crystal	symmetry	method	result
ScPd2Sb	Immm, #71	PET-OMat-S (machine-learned potential)	unit cell volume (8 atoms) 144.6 Å³
Sn7Ge	Cm	PBEsol	unit cell volume 532.1 Å³; number of formula units Z 2; volume per atom 33.26 Å³
Sc6PdC4	Cmcm, #63	r2SCAN	unit cell volume 661.3 Å³; number of formula units Z 4; volume per atom 15.03 Å³
cobalt(II) chloride (CoCl2)	P-3m1, #164	rVV10	unit cell volume (3 atoms) 62.06 Å³; volume per atom 20.69 Å³
Li2Ba3Fe4As6	Fmmm, #69	r2SCAN	unit cell volume 1336 Å³; number of formula units Z 4
Pd2SnBi2	C2/m	r2SCAN+rVV10	unit cell volume 451.4 Å³; number of formula units Z 4
Rb2BaO2	P-3m1, #164	r2SCAN+rVV10	unit cell volume 121.0 Å³; number of atoms in the cell 5; volume per atom 24.19 Å³
sodium chromite (NaCrO2)	C2/m, #12	MACE-MPA-0 (machine-learned potential)	unit cell volume (Z = 2) 87.04 Å³
AgCd2InS4	Cm	r2SCAN+rVV10	unit cell volume 394.2 Å³; number of formula units Z 2; volume per atom 24.64 Å³
Li2InGaTe4	I-42m	r2SCAN	unit cell volume 501.4 Å³; number of atoms in the cell 16
ScAl2N3	I-4m2, #119	PBEsol	unit cell volume (Z = 2) 140.1 Å³
B4AlP4As	Imm2, #44	PBEsol	unit cell volume (20 atoms) 268.1 Å³; volume per atom 13.41 Å³
Mg5InAl9Te20	I-4	r2SCAN+rVV10	unit cell volume 2272 Å³; number of atoms in the cell 70; volume per atom 32.46 Å³
orthorhombic CaVO3	Pnma, #62	HSE06	unit cell volume 214.0 Å³; number of formula units Z 4
germanium (Ge)	Pm-3n, #223	GFN1-xTB (tight binding)	unit cell volume 152.1 Å³; number of atoms in the cell 8
ZnInGe3	Cm, #8	OFR2	unit cell volume (10 atoms) 203.3 Å³
Na2H2ClF3	Pm, #6	r2SCAN	unit cell volume 112.5 Å³; number of formula units Z 1
Au3PO4	P-43m	vdW-DF2	unit cell volume 132.6 Å³; number of atoms in the cell 8; volume per atom 16.57 Å³
Pd3Ag	I4/mmm, #139	r2SCAN+D3(BJ)	unit cell volume 121.2 Å³; number of formula units Z 2
GdB5O9	P1	r2SCAN	unit cell volume 122.8 Å³; number of formula units Z 1
Ba2TiGe2	Ibam, #72	r2SCAN	unit cell volume (20 atoms) 649.6 Å³
Bi2SbSe5	C2/m, #12	r2SCAN+rVV10	unit cell volume 904.6 Å³; number of formula units Z 4; volume per atom 28.27 Å³
cesium tetrachloropalladate(II) (Cs2PdCl4)	I4/mmm, #139	HSEsol	unit cell volume (Z = 2) 511.4 Å³
MgZnSe2	R-3m, #166	vdW-DF-cx	unit cell volume (hexagonal axes) 234.0 Å³; number of formula units Z 3